{"compound": "Y5PdAu4", "space_group": "P4/mmm", "method": "r²SCAN", "average volume per atom [Å³/atom]": 23}